At the hybrid DFT (HSE06) level, the V_Mg defect in tetragonal Mg2CdZnSe4 (space group I-42m) (remark: further charges may be stable) shows a (+2/0) transition level above the valence band of 0.68 eV, a (+2/0) transition level below the conduction band of 2.04 eV, a (0/-2) transition level above the valence band of 1.22 eV and a (0/-2) transition level below the conduction band of 1.49 eV.
At the r2SCAN+SOC level, valence-band holes in orthorhombic BaTeS3 (space group Pnma) shows a Seebeck coefficient at 600 K and a carrier concentration of 1e+18 cm⁻³ of 707 uV/K, a Seebeck coefficient at 600 K and a carrier concentration of 1e+19 cm⁻³ of 509 uV/K, a Seebeck coefficient at 600 K and a carrier concentration of 1e+20 cm⁻³ of 313 uV/K and a Seebeck coefficient at 600 K and a carrier concentration of 1e+21 cm⁻³ of 131 uV/K.
At the HSE06+SOC level, 6R-calcium digermanide (space group R-3m) shows an intrinsic carrier density at 300 K of 2.3e+20 cm⁻³, an intrinsic carrier density at 600 K of 2.5e+20 cm⁻³ and an intrinsic carrier density at 900 K of 2.8e+20 cm⁻³.
According to PET-OMat-S (machine-learned potential), rhombohedral AgScO2 (space group R-3m) has a lowest optical phonon frequency at Γ (imaginary shown as negative) of -267.2 cm^-1.
According to DFT (r2SCAN), monoclinic La2PdSiO6 (space group C2/c) has a cell volume per atom of 14 Å3/atom.
At the WC level, cubic LiAg (space group Fd-3m) shows an average DOS within approximately ±0.2 eV of the Fermi level of 0.334 states/eV per atom.
At the DFT (r2SCAN) level, monoclinic ZrTi2Ni2Pd2As4 (space group Pm) shows a N_4d(EF) of Zr in states/(eV·Zr atom) of 0.16, a N_3d(EF) of Ti in states/(eV·Ti atom) of 0.33, a N_3d(EF) of Ni in states/(eV·Ni atom) of 0.15, a N_4d(EF) of Pd in states/(eV·Pd atom) of 0.073, a N_4s(EF) of As in states/(eV·As atom) of 0.003 and a N_4p(EF) of As in states/(eV·As atom) of 0.063.
At the r2SCAN shifted to the HSE06 gap level, orthorhombic BiCu5S4 (space group Pmmn) shows a RI (long-wavelength limit) of 4.00, an optical dielectric constant of 16.0, a n(589 nm) of 3.67, a zero-frequency electronic birefringence Δn(0) of 0.415, a birefringence Δn at 589 nm of 0.374 and an E_onset (direct absorption, α = 1/μm) of 0.72 eV.
At the DFT (r2SCAN) level, orthorhombic Y2CuAu (space group Amm2) shows a worst-axis ρ0λ of 20.5 ×10⁻¹⁶ Ω m².
At the r2SCAN+rVV10 level, orthorhombic Sr2MnZrSe5 (space group Cmc2_1) shows a magnetic moment per atom of 0.0 μB/atom.
At the DFT (r2SCAN) level, monoclinic Y4RuAl (space group C2/c) shows a cell volume per atom of 27 Å3/atom.
According to DFT (r2SCAN), hexagonal Zr3Rh2PdZn3 (space group P-62m) has an average QTAIM charge of Zr of 1.61 e, an average QTAIM charge of Rh of -1.66 e, an average QTAIM charge of Pd of -1.07 e and an average QTAIM charge of Zn of -0.15 e.